First-principles data

compound, space group, method, result
Ca6La2NiMn3Ge4O24, R-3, r²SCAN, "cell volume V (hexagonal axes, Z = 3) 1284 Å³; volume per atom 10.70 Å³"
InGa2AlSe4, P3m1, PBE+D3(BJ), cell volume V 410.8 Å³; number of atoms in the cell 16
Hf2Fe3Co, P63/mmc, revTPSS, cell volume V 163.0 Å³; number of formula units Z 2
NaCaInAs2, Cmc21, HSE, cell volume V (Z = 4) 487.8 Å³; volume per atom 24.39 Å³